First-principles data

Calculations on a (10-10)-oriented Ni6Ge2Si surface [P-62m] (16.7 Å thick film) with optPBE-vdW (remark: doubtful: it includes the strain energy of another functional's geometry) yield a surface energy of 1.66 J/m2.
With r2SCAN+rVV10, we obtain for a (100)-oriented BaCoSi surface [P4/nmm] (5.8 Å thick film) (remark: doubtful: it includes the strain energy of another functional's geometry) a surface energy of 1.07 J/m2.